{"compound": "Pb5STe3Se", "space_group": "Imm2, #44", "method": "r²SCAN", "conventional cell volume [Å³]": 642.9, "number of formula units Z": 2}
{"compound": "AuCu", "space_group": "Pmmn, #59", "method": "vdW-DF3-opt2", "conventional cell volume (4 atoms) [Å³]": 58.47}
{"compound": "ordered Ba1.5Sr1.5TaN3", "space_group": "Pm, #6", "method": "r²SCAN", "conventional cell volume [Å³]": 312.8, "number of atoms in the cell": 14}
{"compound": "Co19O20", "space_group": "P-1", "method": "r2SCAN+U", "conventional cell volume [Å³]": 381.4, "number of atoms in the cell": 39, "volume per atom [Å³]": 9.780}
{"compound": "Fe2Ga2Se5", "space_group": "P-3m1, #164", "method": "rVV10", "remark": "not the ground state", "conventional cell volume (Z = 1) [Å³]": 201.7}
{"compound": "C14H14N4Se6", "space_group": "P-1, #2", "method": "r2SCAN+D3(BJ)", "conventional cell volume (38 atoms) [Å³]": 423.3}
{"compound": "Sr2CuZn2", "space_group": "Cmcm, #63", "method": "r2SCAN+rVV10", "conventional cell volume [Å³]": 524.4, "number of formula units Z": 4}
{"compound": "Bi2NiRuO8", "space_group": "Cmmm, #65", "method": "r2SCAN+U", "conventional cell volume [Å³]": 292.8, "number of atoms in the cell": 24}
{"compound": "GaB6", "space_group": "C2/m", "method": "r²SCAN", "conventional cell volume [Å³]": 1252, "number of atoms in the cell": 140}
{"compound": "MgCd2Zn3Te6", "space_group": "P3m1, #156", "method": "r²SCAN", "conventional cell volume [Å³]": 379.3, "number of atoms in the cell": 12}
{"compound": "SrIr2P2", "space_group": "P3221, #154", "method": "r²SCAN", "conventional cell volume (Z = 3) [Å³]": 278.7}
{"compound": "La3TiSc2O9", "space_group": "Cmmm, #65", "method": "GGA-PBEsol", "conventional cell volume [Å³]": 384.5, "number of atoms in the cell": 30}
{"compound": "CaLaPdGa", "space_group": "F-43m, #216", "method": "r²SCAN", "conventional cell volume (16 atoms) [Å³]": 391.5, "volume per atom [Å³]": 24.47}
{"compound": "AuAg", "space_group": "Pmma, #51", "method": "r²SCAN", "conventional cell volume (Z = 2) [Å³]": 69.69, "volume per atom [Å³]": 17.42}
{"compound": "Mg3Zn2CdO6", "space_group": "Pm", "method": "r²SCAN", "conventional cell volume (12 atoms) [Å³]": 150.3}
{"compound": "W3Mo3Al2", "space_group": "Pmm2", "method": "HSEsol", "conventional cell volume [Å³]": 118.7, "number of formula units Z": 1}